Calculated properties

Calculations on C12H12S4 [No. 14] (pressurized to 4 GPa) with r2SCAN+D3(BJ) yield a longest S–X distance (X = first-shell neighbor) of 1.758 angstrom and a volume change of -14.65 %.